We ran r2SCAN on PrPt4B (P6/mmm) and found that its bulk modulus K is 196 GPa.

We ran r2SCAN on LuBiO3 (R3c) (remark: signs depend on the cell's orientation) and found that its ionic Pockels tensor component r33^ion is -11.4 pm/V, its ionic Pockels tensor component r13^ion is -10.5 pm/V, its ionic Pockels tensor component r51^ion is -10.1 pm/V and its ionic Pockels tensor component r22^ion is -5.86 pm/V.

We ran PET-OMAD-S (machine-learned potential) on ZrInSn2 (P4/mmm) and found that its cell volume per atom is 22.7 A^3/atom.

When La2NF2 (P-3m1) is calculated with r2SCAN+rVV10, the mean Bader charge on lanthanum atoms is 1.80 e, the mean Bader charge on nitrogen atoms is -1.90 e and the mean Bader charge on fluorine atoms is -0.85 e.